Computed values

r2SCAN+rVV10 run on Cs3AuHF in P2_1/m, monoclinic finished: calculated least direct gap = 2.58 eV, calculated band gap with spin-orbit coupling = 2.50 eV
AM05 run on Ta5WCo4 in P4/mmm, on the lattice of Ta5WMo4 finished: net magnetic moment = 0.7 μB/atom
DFT-r2SCAN run on ScNi4Sb in F-43m, cubic, 121Sb Mössbauer resonance finished: isomer shift against InSb (Sb) = 1.63 mm/s, quadrupole coupling (Sb) = -0.34 mm/s, field gradient Vzz (Sb) = 0.77 ×10²¹ V/m², field gradient's asymmetry (Sb) = 0.00
DFT-r2SCAN run on GdNi2As2 in I4/mmm finished: band centre from the Fermi level (filled shells, As 4s) = -12.47 eV, electrons per atom (filled shells, As 4p) = 3.7, band centre from the Fermi level (filled shells, As 4p) = -4.85 eV
DFT-r2SCAN run on NaLi2Ga in Fm-3m, (110) surface finished: surface energy = 0.5 J/m2
DFT-r2SCAN run on (100) ThCo2Sn2 surface in P4/nmm, tetragonal, top layer ThCo2Sn2, then ThCo2Sn2 finished: outer atoms move out from slab middle (Th) = -0.29 Å, outer atoms move out from slab middle (Sn) = 0.28 Å
DFT-HSE06 run on LiZnAsO4 in I-4, tetragonal finished: calculated band gap = 5.1 eV
DFT-r2SCAN run on MgTiSiO5 in P1, triclinic finished: elastic constant (C44) = 84.5 GPa, elastic constant (C55) = 89.7 GPa, elastic constant (C66) = 71.7 GPa, elastic constant (C14) = 25.4 GPa, elastic constant (C15) = 38.6 GPa, elastic constant (C16) = -39.8 GPa
DFT-r2SCAN run on ThRuIn in C2/m, monoclinic finished: interband ε2 (0.5 eV) = 70, interband ε2 (0.75 eV) = 44, interband ε2 (1 eV) = 28, interband ε2 (1.25 eV) = 30, interband ε2 (1.5 eV) = 26, interband ε2 (2 eV) = 21
r2SCAN+U run on Sr3LaAgMn2O9 in P321, trigonal finished: bulk modulus = 122 GPa
DFT-HSE06 run on TlNiAlF6 in P312, +3.6% biaxial strain in the (0001) plane finished: volume = 16 Å³/atom
DFT-HSE06 run on InBSb2 in P-4m2, +1.6% uniaxial strain along [001] finished: density of states within about 0.2 eV of the Fermi level = 0.042 states/eV per atom
DFT (LDA) run on ScZrIr2 in Fm-3m, cubic finished: lowest optical phonon at the zone centre (negative if imaginary) = 95.63 cm⁻¹
DFT-r2SCAN run on CaY2Ge2 in P4/mbm finished: electrons outside the atoms per formula unit = 0.29
r2SCAN with HSE06 band edges run on zircon-type erbium(III) phosphate, Er-site Mg (MgEr) (remark: further charges may be stable) finished: zero phonon line (electron capture at charge 0) = 6.77 eV, relaxation energy (electron capture at charge 0) = 1.33 eV, mean phonon energy (electron capture at charge 0) = 77 meV, lower bound on the Huang Rhys factor (electron capture at charge 0) = 17.3, classical barrier to nonradiative capture (electron capture at charge 0) = 5.53 eV, emission peak if radiative (electron capture at charge 0) = 5.43 eV
r2SCAN+U shifted to the HSE06 gap run on RbCo2F6 in C2/m, monoclinic finished: refractive index at 589 nm (along b) = 0.95, refractive index at 589 nm (at 48° from a) = 1.50, refractive index at 589 nm (at 24° from c) = 1.59